When ZnTi₆N₄ [P6₃/mmc, No. 194] is calculated with r2SCAN (remark: the magnetic order is undecided), the largest atomic magnetic moment is 0.11 μ_B, the saturation magnetization is 0.05 T, the spin polarization ratio at the Fermi energy (absolute value) is 13 % and the energy of the lowest non-ferromagnetic order relative to the ferromagnetic state is 2 meV per magnetic atom.

When BiInSn₂Br₈ [P1̄, No. 2] is calculated with r2SCAN+rVV10, the NN Sn–Br separation is 2.72 Å, the NN Bi–Br separation is 2.86 Å and the NN In–Br separation is 3.21 Å.

When electron transport in Sr₆Se₅ [C2/m, No. 12] is calculated with HSE06 with spin–orbit coupling, the S at carrier concentration 1e+18 cm⁻³ and T = 300 K is -523 μV/K, the S at carrier concentration 1e+19 cm⁻³ and T = 300 K is -326 μV/K, the S at carrier concentration 1e+20 cm⁻³ and T = 300 K is -146 μV/K and the S at carrier concentration 1e+21 cm⁻³ and T = 300 K is -30 μV/K.

When CuAl₃ [C2/m, No. 12] is calculated with PET-MAD-S 1.6 (machine-learned potential), the V/N is 14.6 Å³ per atom.

We ran r2SCAN on Rh₄Pt₃Cu [C2/m, No. 12] and found that its real dielectric function ε_1(633 nm) is -27 and its imaginary part of the relative permittivity at 633 nm is 26.

We ran r2SCAN on PrRu₂Si₂ [I4/mmm, No. 139] and found that its CIE L* is 75, its CIELAB a* is -4, its CIE b* is 12 and its CIE 1976 a,b chroma is 12.

When pyrochlore-type scandium pyrosilicate (-3% biaxial strain in the (111) plane, other dimensions held) is calculated with r2SCAN, the lowest zone-centre optic mode frequency (negative when imaginary) is 75.55 1/cm, the mean electronic dielectric constant ε_∞ is 4.070, the long-wavelength index of refraction (isotropic average) is 2.017 and the Δn (n_e − n_o) is 0.004. Experiment gives unstrained Sc2Si2O7 (thortveitite, C2/m) a refractive index of 1.756 (single crystal, at 589 nm, least principal value).

When Hg3CrO2F6 [R-3m] is calculated with r2SCAN+U+rVV10, the formation enthalpy is -1.75 eV atom⁻¹.